Computed values

ScZr3Rh12 (P4/mmm, no. 123), Ti atom occupying a Zr lattice site (Ti_Zr) (site 2 of 2), 1 out of 6 | r²SCAN | a 3.908 Å | lattice constant c 15.64 Å | mean dopant-site bond length (CN = 12) 2.723 Å | relative change in volume per atom -0.980 %
Pd2Te2SeS, sheet | r²SCAN+D3(BJ) | a 3.821 Å | out-of-plane distance between the outermost atoms 7.694 Å